Computed values

Compound, Space group, System, Functional, Result
chalcopyrite GaAlN2, -, -, r2SCAN meta-GGA, avg. on-site spring constant k of Ga 303 N/m; avg. on-site spring constant k of Al 354 N/m; avg. on-site spring constant k of N 329 N/m
ScPt9Sn2, P4/mmm, "neutral Pt vacancy (site 3 of 4), 24-atom supercell, elemental reference states", r2SCAN meta-GGA, defect formation enthalpy ΔHf 1.02 eV